Calculated properties

Compound  Symmetry  Case  Theory  Remark  Result
In₀.₁₂₅Al₀.₈₁₂₅Ga₀.₀₆₂₅As/GaAs interface, (001) orientation, at the in-plane lattice constant of GaAs  -  -  HSE06+SOC  -  electron barrier from the first layer into the second -0.172 eV; hole barrier from the first layer into the second -0.401 eV; calculated first layer's gap 1.88 eV; calculated second layer's gap 1.30 eV
amorphous Ge₄₄Se₁₃Si₂₃Te₂₀  -  -  r²SCAN+rVV10  a learned potential made the glass  mean Born charge (Ge) 0.76 e; mean Born charge (Se) -1.81 e; mean Born charge (Si) 0.89 e; mean Born charge (Te) -1.62 e
PmOI  P4/nmm, no. 129  -  r²SCAN+rVV10 shifted to the HSE06 gap  -  refractive index at long wavelengths 2.13; electronic permittivity 4.53; refractive index at 589 nm 2.19; birefringence at long wavelengths 0.109; birefringence at 589 nm 0.121; Abbe number 26
Zn₂Mn₂Nb₂O₉  P-3c1, no. 165  -  r²SCAN+U  -  mean electron effective mass 0.68 m_e
La₂Cu₄P₃  I-4m2, no. 119  using the La₂Pd₄P₃ cell parameters  HISS+SOC  -  calculated band gap 0.00 eV
MgPu₂O₈  C2/m, no. 12  -  r²SCAN  -  electron mass (at 12° from a) 2.7 m_e; electron mass (along b) 2.7 m_e; electron mass (at 12° from the normal to the ab plane) 3.8 m_e
SiC  P3m1, no. 156  B dopant on a C site (B_C), 1b position, fractional coordinates 1/3, 2/3, 0.35  r²SCAN with HSE06 band edges  further charges may be stable  emission width at 300 K (electron capture at charge 0) 0.36 eV
La₂GdMg₃Rh₂Pt  Amm2, no. 38  -  r²SCAN  -  resistivity times mean free path along worst axis 30.4 ×10⁻¹⁶ Ω m²; spin polarisation of current -6 %
Co(CH4N2S)2(SCN)2  P-1  -  r²SCAN+rVV10  -  elastic constant (C11) 34.1 GPa; elastic constant (C12) 15.7 GPa; elastic constant (C13) 15.3 GPa; elastic constant (C22) 32.4 GPa; elastic constant (C23) 20.2 GPa; elastic constant (C33) 56.6 GPa
Cd4ZnS5  R3m  -  r²SCAN  -  energy above hull 24 meV/atom; cohesive energy 2.87 eV/atom; density 4.64 g/cm³
amorphous In₀.₇₂Mg₀.₂₈O₁.₃₆  -  -  r²SCAN+rVV10  a learned potential made the glass; this method failed its lab check; its conductivities tend to be low  Allen-Feldman thermal conductivity at 300 K 0.808 W/(m K); thermal diffusivity at 300 K 0.320 mm²/s
molybdenite (MoS₂)  P6₃/mmc, no. 194  Cl–C defect pair (Cl_S–C_S)  r²SCAN  -  transition level above valence band (+1/0) -0.07 eV; transition level above valence band (0/-1) 0.44 eV
Y₈SbAs₃Te₄  R-3m, no. 166  -  r²SCAN+rVV10  -  field gradient Vzz (Sb) 1.11 ×10²¹ V/m²; field gradient's asymmetry (Sb) 0.00; quadrupole coupling size (Sb) 14.6 MHz; highest NQR line (Sb) 4.38 MHz; field gradient Vzz (As) 0.82 ×10²¹ V/m²; field gradient's asymmetry (As) 0.92
Ca₃Ta₄O₁₂F₂  R-3m, no. 166  -  r²SCAN  -  energy above hull 21 meV/atom; cohesive energy 6.93 eV/atom; density 6.30 g/cm³; formation energy with spin-orbit coupling -3.404 eV/atom
RbNi(CO₃)₂  C2/c, no. 15  -  HSE  -  sizes of the largest moments within atomic spheres (Ni) 1.66 μB
WOBr₄  I4, no. 79  -  r²SCAN  -  powder d 17.9 pm/V; largest d with pump and harmonic polarised alike 22.7 pm/V; Miller ratio 0.136 pm/V
BaSe₂  C2/c, no. 15  H interstitial (Hᵢ)  HSE  -  transition level above valence band (+1/-1) 0.88 eV; transition level below conduction band (+1/-1) 0.76 eV
ZrMo2O8  Pmn21  -  AMSET (on r²SCAN's bands)  -  mobility of electrons in the photodiode 15.0 cm²/(V s); mobility of holes in the photodiode 2.1 cm²/(V s)
RbNaHfTe₃  C2/c, no. 15  -  r²SCAN+rVV10  -  quadrupole coupling size (Na) 1.11 MHz; highest NQR line (Na) 0.554 MHz; field gradient Vzz (Hf) 8.09 ×10²¹ V/m²; field gradient's asymmetry (Hf) 0.86; quadrupole coupling size (Hf) 659 MHz; highest NQR line (Hf) 130 MHz
Sc₃Ru₅Si₂  P4/mbm, no. 127  -  r²SCAN  -  plasma frequency 3.47 eV; rms Fermi velocity 3.19 ×10⁵ m/s; resistivity times mean free path 14.4 ×10⁻¹⁶ Ω m²; lowest plasma frequency 2.79 eV; highest plasma frequency 4.54 eV; resistivity times mean free path along best axis 9.05 ×10⁻¹⁶ Ω m²
SrPt₃P  P4mm, no. 99  -  vdW-DF2  -  formation energy -0.88 eV/atom
Cs₂PdBr₃Cl  Amm2, no. 38  -  GGA-PBEsol  -  hole mass (harmonic mean over directions) 3.320 m_e; shear modulus (Hill average) 5.97 GPa; Young's modulus (Hill average) 14.95 GPa; Poisson's ratio (Hill average) 0.252; longitudinal speed of sound in a polycrystal 2.150 km/s
SrMoON₂  Pmc2₁, no. 26  -  r²SCAN+SOC  -  valence spin splitting 0.00 meV; conduction spin splitting 3 meV; conduction spin splitting coefficient α 0.14 eV Å
NbRh₂Hg  I4/mmm, no. 139  +2% biaxial (001) strain at constant perpendicular cell length  r²SCAN  -  lowest optical phonon at the zone centre (negative if imaginary) 73.39 cm⁻¹
Rh2WIn  P4/mmm  -  r²SCAN  -  interband ε2 (3 eV) 17; interband ε2 (5 eV) 12
Pb₂Sn₂HgS₅  Cm, no. 8  ordering with Cm symmetry, 38% of pairs unlike  r²SCAN  -  density 6.505 g/cm³; mean distance to the nearest neighbour 2.647 Å; lattice constant a 34.15 Å; lattice constant b 4.199 Å; lattice constant c 7.325 Å; β of the conventional cell 100.1 °
HfAsTe  Immm, no. 71  -  r²SCAN+rVV10  -  formation energy -0.92 eV/atom
LuCu₄In  F-43m, no. 216  (001) biaxial strain, ε = +3.6%  WC  -  density of states within about 0.2 eV of the Fermi level 0.124 states/eV per atom; energy relative to the unstrained cell 23.73 meV/atom; mean in-plane stress, positive in tension 6.698 GPa
Rh3Se2  C2/c  -  r²SCAN  -  nearest neighbours (Rh–Se) 2.35 Å
sulvanite-type Cu3TaSe4  P-43m  -  r²SCAN  -  net magnetic moment 0.00 μB/atom
Ru₃ZnAl₄  P4/mmm, no. 123  -  r²SCAN  metallic, and in good metals electrons carry most of the heat  bulk over shear modulus 1.76; longitudinal sound speed 6.64 km/s; transverse sound speed 3.78 km/s; mean sound speed 4.20 km/s; Debye temperature 525 K; minimum lattice thermal conductivity 1.4 W/(m K)
baddeleyite-type HfO₂  -  vacancy–Al defect pair (Vac_O–Al_Hf)  PBE0  at or just beyond a band edge in HSE06  transition level above valence band (-2/-3) 6.19 eV; transition level below conduction band (-2/-3) 0.26 eV